Calculated properties

Cu4AgCd2 [R-3, rhombohedral] was studied in a learned potential, Reuss's bound at 300 K, on a structure that the potential relaxed and DFT didn't, where its K_R (300 K, MLIP) equals 97.3 GPa.